Computed values

rhombohedral perovskite AlLaO3, vacancy-silicon pair (VLa–SiAl) by HSE (remark: the host may rearrange around Si_Al–v_La(0); another spin is within 0.1 eV) => net magnetic moment of the defect with charge 0 0 μ_B
Nb3Be2 intermetallic (P4/mbm) by r²SCAN => width of the hyperbolic region 0.00 eV, average imaginary part of the interband relative permittivity (800–2500 nm) 44
Nd2Ni2S (R-3m), (01-15) surface by r²SCAN (remark: on (01−15), next to Nd and Ni) => r2SCAN activation energy for N2 dissociation from the gas phase 0.11 eV, r2SCAN N2* dissociation barrier 0.81 eV, r2SCAN dissociative adsorption energy of N2 (adjacent fragments) -0.41 eV
titanium vanadium carbide Ti5VC6 (C2/m), neutral carbon vacancy (Vac_C), site 8j at 0.25 0.34 0.75, C-rich by r²SCAN => defect formation energy (no ionic relaxation) 1.32 eV, change in total magnetic moment 0.0 μ_B
In2Sb4S9 (P-3c1) by AMSET without the carriers' screening of phonons (r2SCAN's bands fitted to HSE06's, with spin-orbit coupling) => Fröhlich scattering fraction for holes in the impurity-free crystal at 600 K 94 %, thermoelectric power factor (PF) anisotropy ratio, best/worst axis, with hole doping optimized for the best axis (AMSET, T = 600 K) 1.8, p-type PF_max (AMSET, best axis, 600 K) 6.4 μW/(cm K²), AMSET electrical conductivity at 600 K for a hole concentration of 10¹⁹ cm⁻³ 23 S/cm, AMSET-calculated mobility at 600 K for a hole concentration of 10¹⁹ cm⁻³ 15 cm²/(V s)
CuIn4 intermetallic (I4/mmm) by r²SCAN => reflectance at 450 nm 84 %, reflectance at 550 nm 85 %, reflectance at 633 nm 83 %, reflectance at 650 nm 83 %
CaCd2PdPt (Cmcm) by GGA-PBEsol => wavenumber of the lowest-lying optical phonon at the Brillouin zone centre (negative if imaginary) 23.90 cm-1
C8H9F8N4NiSb (P4/nmm) by r2SCAN+rVV10 => absolute value of the nuclear quadrupole coupling constant of nitrogen 3.60 MHz, maximum nitrogen nuclear quadrupole resonance (NQR) frequency 3.10 MHz
Si4CGe3 (I-42m), (100) surface plane, 13.1 Å film by GGA-PBEsol => surface energy σ 1.4 J m⁻²
ordered ZrSe1.5S0.5 (Pmn2_1) by r2SCAN+rVV10 => per-axis rms displacement of Zr atoms from equilibrium at 298 K 0.101 Å, per-axis rms displacement of Se atoms from equilibrium at 298 K 0.093 Å, per-axis rms displacement of S atoms from equilibrium at 298 K 0.093 Å
double perovskite MgBa2TeO6 by r2SCAN+U, scaled to measurement => Mn²⁺ emission energy (r2SCAN+U) 2.22 eV
monoclinic Nb2SrO6, hydrogen at an interstitial site (H_i), in the growth that favours it most by r2SCAN with HSE06 band edges (remark: further charges may be stable) => E_f(q = +1, EF = E_VBM) -2.91 eV, E_f(q = 0, EF = E_VBM) 1.17 eV, E_f(q = -1, EF = E_VBM) 5.76 eV
Y2Ni2Cu intermetallic (C2/c) by r²SCAN => average volume per atom 18 Å^3/atom
AsP (P2_1/m) by r2SCAN+rVV10 => 400–700 nm absorption cross section per volume of a sphere in water in the small-particle limit 3.4 μm²/μm³, 700–1350 nm absorption cross section per volume of a sphere in water in the small-particle limit 0.24 μm²/μm³
Cs7Au5O2 (Immm) by r²SCAN => vibrational free energy F_vib at T = 50 K 12 meV/atom, vibrational free energy F_vib at T = 100 K -2 meV/atom, vibrational free energy F_vib at T = 200 K -44 meV/atom, vibrational free energy F_vib at T = 298 K -99 meV/atom, vibrational free energy F_vib at T = 600 K -309 meV/atom, vibrational free energy F_vib at T = 1000 K -648 meV/atom
ErCl3O12 (P6_3/m) by r²SCAN => hole effective mass in the ab plane 31 mₑ, hole mass parallel to the c-axis 3.3 mₑ
AlNiP (I4/mmm) by PET-OMat-S (machine-learned potential) => wavenumber of the lowest-lying optical phonon at the Brillouin zone centre (negative if imaginary) 90.11 cm-1
Mg7Bi intermetallic (P-6m2) by r²SCAN => reflectance at 450 nm 83 %, reflectance at 550 nm 84 %, reflectance at 633 nm 81 %, reflectance at 650 nm 81 %
cesium chromium sulfide CsCr5S8 (C2/m) by r2SCAN and HSE06 => ε_inf 7.68, ionic part of the relative permittivity 4.01, refractive index n 2.77, Δn 0.322, below-gap reflectance 0.221, electronic polarizability volume 44.5 Å³ per formula unit
Cu3Ag3P2S8 (P1) by r²SCAN => compression modulus 71 GPa
ScIn (P4/mmm) by r²SCAN => compression modulus 72 GPa
KAtBr2 (R-3m) by r2SCAN+rVV10 => formation energy per atom -1.0 eV/atom
Pt2NiCu3 (I41/amd), (001) surface, 22.0 Å film by HSE => electronic DOS in a window of about ±0.2 eV centered on the Fermi energy 0.359 states/eV per atom
Sr3Zn4Sn4 intermetallic (Immm) by r²SCAN => reflectance at 450 nm 47 %, reflectance at 550 nm 46 %, reflectance at 633 nm 53 %, reflectance at 650 nm 54 %